DFT results

Ag2Nb4O11 (Cmm2) was studied in r²SCAN, where its density equals 5.66 g/cm³, its energy above competing phases equals 25 meV/atom and its cohesive energy equals 6.09 eV/atom.